First-principles data

Calculations on LaPdSi (space group P-6m2) (-1.2% uniaxial strain along [1-100]) with hybrid DFT (HSE06) yield a lowest optical phonon frequency at Γ (imaginary shown as negative) of 98.28 1/cm.
With DFT (r2SCAN), we obtain for YAu3Al7 (space group R-3c) a calculated band gap of 0.00 eV.
Calculations on valence-band holes in SrBa₅O₆ (space group C2/m, monoclinic) with r2SCAN + SOC yield a maximum PF/τ at 300 K of 30 ×10¹⁰ W/(m K² s), a maximum PF/τ at 600 K of 53 ×10¹⁰ W/(m K² s) and a maximum PF/τ at 900 K of 63 ×10¹⁰ W/(m K² s).
With r2SCAN+rVV10, we obtain for ZnBa₂As₂ (space group Cmc2₁, orthorhombic) (remark: without LO-TO splitting) a top zone-centre optical mode of 205 1/cm.
With DFT (PBEsol), we obtain for Zn₄Hg₃Se₇ (space group R3, rhombohedral) an atomic volume of 24.9 Å^3/atom.
With DFT-LDA, we obtain for MnLuNO (space group P4/mmm, tetragonal) (remark: not the ground state) a DOS within ~0.2 eV of E_F of 0.257 states/eV per atom, a mean Fermi velocity ⟨v_F⟩ of 4.801 10⁵ m/s, a degree of spin polarisation around E_F of -11.83 % and a maximum local spin moment of 3.977 Bohr magnetons.
With r2SCAN+rVV10, we obtain for Nb₃Te (111)/tantalum dioxide (100) a work per unit area to separate the interface into two free surfaces of 2.01 J/m2, a d_min (film–substrate) of 2.04 angstrom and a work function of Nb₃Te minus that of TaO₂ of -0.96 eV.
With DFT (r2SCAN), we obtain for Pt₂V₃Ta₃ (space group Pmm2, orthorhombic) a net spin magnetisation including spin-orbit coupling of 0.52 μB per formula unit.
Calculations on La2Au4SnGe3 (space group P-4m2) with DFT (r2SCAN) yield a ρ × λ (worst axis) of 30.1 ×10⁻¹⁶ Ω m².
Calculations on Al7Sn2GeSiSb7 (space group P3m1) (temperature: 300) with Boltzmann equation in r2SCAN+rVV10 yield an average lattice thermal conductivity at 300 K (r2SCAN+rVV10) of 35.9 W m-1 K-1, a 300 K lattice thermal conductivity (LTC) in the lowest-κ direction from r2SCAN Boltzmann transport calculations of 27.27 W m-1 K-1, a ratio of largest to smallest principal lattice thermal conductivity at 300 K from the phonon Boltzmann equation at the r²SCAN level of 1.48 and a mean relative phonon linewidth at 300 K (BTE, r2SCAN) of 0.24 %.
Calculations on C₁₄H₁₂N₂O₄Pb (space group P1̄, triclinic) with r2SCAN+rVV10 yield a Pb 6p orbital occupancy per atom of 1.0, a Pb 6p-band center vs. VBM (occupied states) of -3.58 eV, a C 2p orbital occupancy per atom of 2.7, a C 2p-band center vs. VBM (occupied states) of -5.20 eV, an O 2p orbital occupancy per atom of 4.7 and an O 2p-band center vs. VBM (occupied states) of -3.82 eV.
With PET-OMAD-S (machine-learned potential), we obtain for a neutral Cu vacancy in Pd7Cu2 (space group P-31m) (27-atom cell, Pd-rich) a ΔE_f of 1.40 eV.
Calculations on a native fluorine interstitial (Fᵢ) in AuAgF₄ (space group I4/mcm, tetragonal) with r2SCAN with HSE06 band edges yield a no-phonon line energy for hole trapping by the defect in charge state -1 of 1.52 eV, a reorganization energy for hole capture by the q = -1 defect of 0.21 eV, a luminescence peak if a centre of charge -1 captures a hole radiatively of 1.30 eV and a spectral width of the emission at T = 300 K (h⁺ capture, initial q = -1) of 0.25 eV.
Calculations on CaS₂ (space group Immm, orthorhombic) with DFT (r2SCAN) yield a calculated band gap of 0.43 eV.
Calculations on glassy Se₀.₅Te₀.₂₆Ge₀.₂₄ with r2SCAN+rVV10 (remark: a learned potential made the glass) yield an average Z*(Ge) of 2.40 e, an average Z*(Se) of -1.21 e and an average Z*(Te) of 0.11 e.
Calculations on Co₂ZrSc (space group P4/mmm, tetragonal) with DFT (r2SCAN) yield an average partial charge on scandium by Bader partitioning of 1.46 e, an average partial charge on zirconium by Bader partitioning of 1.36 e and an average partial charge on cobalt by Bader partitioning of -1.41 e.
With DFT (r2SCAN), we obtain for In₇Sr₂ (space group P3̄m1, trigonal) a reflectance at 450 nm of 65 %, a reflectance at 550 nm of 65 %, a reflectance at 633 nm of 70 % and a reflectance at 650 nm of 70 %.
With DFT (r2SCAN), we obtain for K2NiF4-type RuSr₂O₄ a μ_0M of 0.24 T and a spin polarisation at the Fermi level of -99 %.
With r2SCAN+rVV10 with HSE06 band edges, we obtain for a copper (111) contact on MgO₂H₂ (0001) (remark: this method failed a lab check: a barrier's change between two metals on one substrate) an electron injection barrier of 4.67 eV and a hole injection barrier of 1.87 eV.
With DFT (r2SCAN), we obtain for Ta4FeZn (space group P4/mcc) a Fe-projected spin moment magnitude from a calculation with spin-orbit coupling of 1.62 Bohr magnetons.
Calculations on As on P's site in InSiP3 (space group Pnma) (site 4c at 0.13 0.25 0.1, in the growth that favours it most) with r2SCAN with HSE06 band edges yield a defect formation energy ΔH_D,q (q = 0, E_F = E_V) of 0.18 eV.
With hybrid DFT (HSE06), we obtain for Bi₂GeTeO₈ (space group P2/c, monoclinic) a calculated E_g (direct) of 4.30 eV and a calculated electronic band gap E_g with SOC included of 3.92 eV.
Calculations on Zn₃Pd₈P₂ (space group Cmmm, orthorhombic) with DFT (r2SCAN) yield an interband ε_2 at 3 eV of 12 and an interband ε_2 at 5 eV of 5.6.
Calculations on BeGeAs2 (space group I-42d) with Boltzmann equation in the hybrid HSE06 yield a ratio of coherences' conductivity κ_C to total lattice thermal conductivity at 300 K (Boltzmann equation, HSE06) of 0.29 %, a lattice thermal conductivity anisotropy ratio κ_max/κ_min at 300 K (BTE, HSE06) of 1.02, a min. principal κ_L (300 K, BTE, HSE06) of 49.99 W m-1 K-1, an average phonon linewidth-to-frequency ratio at 300 K from the Boltzmann transport equation with HSE06 of 0.23 % and an average lattice thermal conductivity at 300 K (HSE06) of 50.65 W m-1 K-1.